At the DFT (r2SCAN) level, YIn(AsO4)2 (I-4m2) shows an electron effective mass for density of states calculations of 0.37 mₑ, a NC (300 K) of 5.6e+18 cm^-3, an energy distance from the lowest conduction band to the next of 2.83 eV, a mh* of 3.3 mₑ, a hole density-of-states effective mass of 5.6 mₑ and a valence band effective density of states Nv at 300 K of 3.4e+20 cm^-3. According to r²SCAN+rVV10, NpY₂K₂S₆ (C2/m) has an electron effective mass for density of states calculations of 5.7 mₑ, a NC (300 K) of 3.4e+20 cm^-3, an energy offset of the next same-spin conduction band of 0.00 eV, a mh* of 10 mₑ, a hole density-of-states effective mass of 11 mₑ and a valence band effective density of states Nv at 300 K of 8.8e+20 cm^-3. At the DFT (r2SCAN) level, PuBaLiO₃ (P2₁/m) shows an electron effective mass for density of states calculations of 1.0 mₑ, a NC (300 K) of 2.6e+19 cm^-3, an energy offset of the next same-spin conduction band of 0.24 eV, a mh* of 13 mₑ, a hole density-of-states effective mass of 16 mₑ and a valence band effective density of states Nv at 300 K of 1.6e+21 cm^-3. At the DFT (r2SCAN) level, RbTmP4O12 (P21/c) shows an electron effective mass for density of states calculations of 0.52 mₑ, a NC (300 K) of 9.4e+18 cm^-3, an energy distance from the lowest conduction band to the next of 0.92 eV, a mh* of 34 mₑ, a hole density-of-states effective mass of 18 mₑ and a valence band effective density of states Nv at 300 K of 1.9e+21 cm^-3.